Computed values

Crystal  Symmetry  Theory  Result
Y2FeC4  Ibam, No. 72  DFT (r2SCAN)  elastic constant (C44) 55.7 GPa; elastic constant (C55) 75.3 GPa; elastic constant (C66) 44.4 GPa
KFeS2  C2/c  DFT (r2SCAN)  elastic constant (C11) 30.4 GPa; elastic constant (C12) 12.7 GPa; elastic constant (C13) 15.4 GPa; elastic constant (C22) 31.7 GPa; elastic constant (C23) 7.8 GPa; elastic constant (C33) 67.2 GPa
C18H20Cu2I2N2O4S2  P-1, No. 2  r²SCAN+rVV10  elastic constant (C45) 1.7 GPa; elastic constant (C46) 0.6 GPa; elastic constant (C56) -0.5 GPa
LaNiZn4  P-6m2  DFT (r2SCAN)  elastic constant (C11) 135 GPa; elastic constant (C12) 67.1 GPa; elastic constant (C13) 67.0 GPa; elastic constant (C33) 162 GPa; elastic constant (C44) 50.6 GPa
ordered Hf0.5Zr0.5Sn2  Amm2, No. 38  DFT (r2SCAN)  elastic constant (C11) 165 GPa; elastic constant (C12) 78.8 GPa; elastic constant (C13) 63.9 GPa; elastic constant (C22) 155 GPa; elastic constant (C23) 54.9 GPa; elastic constant (C33) 118 GPa
Ba2NiUO6  Fm-3m, No. 225  r²SCAN+U  elastic constant (C11) 196 GPa; elastic constant (C12) 89.8 GPa; elastic constant (C44) 63.2 GPa
P2TeO7  P-1, No. 2  DFT (r2SCAN)  elastic constant (C45) -3.6 GPa; elastic constant (C46) -10.6 GPa; elastic constant (C56) -6.1 GPa
Zn2Fe7O12  I41/amd  r²SCAN+U  elastic constant (C11) 291 GPa; elastic constant (C12) 104 GPa; elastic constant (C13) 148 GPa; elastic constant (C33) 259 GPa; elastic constant (C44) 92.1 GPa; elastic constant (C66) 43.6 GPa
Pr3RuI3  P21/m, No. 11  r²SCAN+rVV10  elastic constant (C44) 13.2 GPa; elastic constant (C55) 12.4 GPa; elastic constant (C66) 18.7 GPa; elastic constant (C15) -2.5 GPa; elastic constant (C25) -0.1 GPa; elastic constant (C35) -2.0 GPa
ordered LaGe0.25Si0.75  Cm, No. 8  DFT (r2SCAN)  elastic constant (C46) -0.7 GPa
MnAsO4·H2O  C2/c, No. 15  r²SCAN+U  elastic constant (C46) 0.9 GPa
ScZrAl  I4mm  DFT (r2SCAN)  elastic constant (C11) 146 GPa; elastic constant (C12) 32.3 GPa; elastic constant (C13) 82.0 GPa; elastic constant (C33) 102 GPa; elastic constant (C44) 95.8 GPa; elastic constant (C66) 37.3 GPa
Sc3PtAu2  P4/mmm  DFT (r2SCAN)  elastic constant (C11) 165 GPa; elastic constant (C12) 112 GPa; elastic constant (C13) 105 GPa; elastic constant (C33) 166 GPa; elastic constant (C44) 52.9 GPa; elastic constant (C66) 51.0 GPa
Co(C4H6N8)(N3)2  P-1, No. 2  r²SCAN+rVV10  elastic constant (C11) 99.4 GPa; elastic constant (C12) 3.0 GPa; elastic constant (C13) 4.9 GPa; elastic constant (C22) 49.6 GPa; elastic constant (C23) 37.8 GPa; elastic constant (C33) 50.6 GPa
DyRh2Si2  I4/mmm, No. 139  DFT (r2SCAN)  elastic constant (C11) 277 GPa; elastic constant (C12) 137 GPa; elastic constant (C13) 101 GPa; elastic constant (C33) 278 GPa; elastic constant (C44) 98.1 GPa; elastic constant (C66) 135 GPa
Ag2HfIn  Fm-3m  DFT (r2SCAN)  elastic constant (C11) 127 GPa; elastic constant (C12) 117 GPa; elastic constant (C44) 67.8 GPa
lithium metaborate  P21/c, No. 14  DFT (r2SCAN)  elastic constant (C44) 26.0 GPa; elastic constant (C55) 20.4 GPa; elastic constant (C66) 110 GPa; elastic constant (C15) 21.3 GPa; elastic constant (C25) 5.2 GPa; elastic constant (C35) -8.0 GPa
C16H11BrO2  P-1, No. 2  r²SCAN+rVV10  elastic constant (C11) 19.6 GPa; elastic constant (C12) 9.0 GPa; elastic constant (C13) 9.3 GPa; elastic constant (C22) 25.1 GPa; elastic constant (C23) 8.4 GPa; elastic constant (C33) 26.1 GPa
CaMn2Bi2  P21/m  DFT (r2SCAN)  elastic constant (C46) -11.8 GPa
Ti2V3Si4  P21/c, No. 14  DFT (r2SCAN)  elastic constant (C11) 334 GPa; elastic constant (C12) 121 GPa; elastic constant (C13) 83.6 GPa; elastic constant (C22) 339 GPa; elastic constant (C23) 82.0 GPa; elastic constant (C33) 378 GPa
Rb2U3O8(TeO3)2  P-1, No. 2  DFT (r2SCAN)  elastic constant (C44) 22.9 GPa; elastic constant (C55) 26.4 GPa; elastic constant (C66) 20.6 GPa; elastic constant (C14) 10.6 GPa; elastic constant (C15) 7.5 GPa; elastic constant (C16) 1.2 GPa
Ca2PtIn  P4/mmm, No. 123  DFT (r2SCAN)  elastic constant (C11) 80.5 GPa; elastic constant (C12) 34.2 GPa; elastic constant (C13) 46.3 GPa; elastic constant (C33) 47.1 GPa; elastic constant (C44) 35.6 GPa; elastic constant (C66) 35.0 GPa
NaGdCoWO6  P21, No. 4  r²SCAN+U  elastic constant (C11) 225 GPa; elastic constant (C12) 104 GPa; elastic constant (C13) 101 GPa; elastic constant (C22) 227 GPa; elastic constant (C23) 104 GPa; elastic constant (C33) 221 GPa
YScMn2Ge2C  Cm, No. 8  DFT (r2SCAN)  elastic constant (C11) 180 GPa; elastic constant (C12) 62.9 GPa; elastic constant (C13) 39.8 GPa; elastic constant (C22) 159 GPa; elastic constant (C23) 90.0 GPa; elastic constant (C33) 166 GPa